Q: What does r2SCAN+rVV10 give for PdTeSe3 [P-1]?
A: The E_hull is 69 meV per atom, the E_coh per atom is 3.15 eV/atom, the crystallographic density D_x is 5.83 g/cm3 and the energy of formation including the spin-orbit interaction is -0.135 eV/atom.

Q: What does r2SCAN give for a neutral Mg interstitial in Sr2MgIr4Sb3 [P-4m2] (30-atom cell)?
A: The maximum change in position of a host atom is 0.831 angstrom.

Task: estimate the r2SCAN+rVV10 shifted to the HSE06 gap result for Rb2K3AgP2 [P6_3/mmc].
Answer: refractive index at 589 nm (E ⊥ c) 2.65 and RI at 589 nm (along c) 3.98

Q: What does r2SCAN give for HgInF [P4/nmm]?
A: The reflectivity at 450 nm is 54 %, the reflectivity at 550 nm is 44 %, the reflectivity at 633 nm is 44 % and the reflectivity at 650 nm is 44 %.

Q: What does r2SCAN give for Ta3Se4 [P6_3/m]?
A: The σ_abs/V for a small spherical nanoparticle in water at λ = 400–700 nm is 12 μm²/μm³ and the σ_abs/V for a small spherical nanoparticle in water at λ = 700–1350 nm is 2.9 μm²/μm³.

Q: What does vdW-DF3-opt2 give for Al2S3 [P31c]?
A: The interlayer slip barrier per unit area is 0.44 meV Å⁻² and the interlayer slip barrier (harder-to-shear interface if there are two) is 0.44 meV Å⁻².

Task: estimate the LDA result for In4BiSe3 [I4/mmm] (on the lattice of In4BiTe3).
Answer: density of states within about 0.2 eV of the Fermi energy 0.456 states/eV per atom

Q: What does BEEF-vdW give for FeSi-type RhSn (under an applied pressure of 1.5 GPa)?
A: The density of states within about 0.2 eV of the Fermi energy is 0.320 states/eV per atom.

Task: estimate the r2SCAN+rVV10 result for Im-3m Mo(111) on F-43m ZnS(111)B, fit 3.
Answer: closest atomic contact across the interface 2.54 angstrom and interface dipole barrier -1.49 eV

Q: What does r2SCAN give for Ho5Ni2Sb [I4/mcm] (remark: metallic, and in good metals electrons carry most of the heat)?
A: The ratio of bulk modulus to shear modulus is 2.74, the v_l is 3.34 km s⁻¹, the transverse sound velocity is 1.66 km s⁻¹, the Debye sound velocity v_D is 1.86 km s⁻¹, the Debye temperature (Θ_D) is 193 K and the minimum phonon thermal conductivity is 0.45 W m-1 K-1.

Q: What does r2SCAN give for Al2AsP [P-4m2] (remark: signs depend on the cell's orientation)?
A: The piezoelectric stress constant (e15) is -0.03 C/m² and the piezoelectric stress constant (e31) is -0.03 C/m².

Q: What does r2SCAN give for B2NAs [P-4m2]?
A: The theoretical E_gap is 0.15 eV.

Task: estimate the r2SCAN result for NiPtAgCuRu4 [Pmm2].
Answer: E_form 0.40 eV/atom

Task: estimate the r2SCAN result for LaMgAgGe2 [I-4m2].
Answer: σ_abs/V for a small spherical nanoparticle in water at λ = 400–700 nm 13 μm²/μm³ and σ_abs/V for a small spherical nanoparticle in water at λ = 700–1350 nm 7.0 μm²/μm³

Task: estimate the CAM-B3LYP result for ZrSeS [P3m1] (r2SCAN+rVV10 optimized structure).
Answer: theoretical min. direct gap 4.58 eV

Task: estimate the PET-OMat-S (machine-learned potential) result for Co4Rh5Zn [P4/mmm] (+2% [100] uniaxial strain).
Answer: E_strain 2.845 meV per atom and uniaxial stress σ (positive in tension) 3.449 GPa